Simulation summary

crystal & symmetry & theory & adsorption energy of O by HSE06+D4 [eV] \\
\hline
Ta$_3$W$_2$Os(010) & Cmmm & the study of adsorption in HSE06+D4 (starting from r²SCAN's structures) & -2.29 \\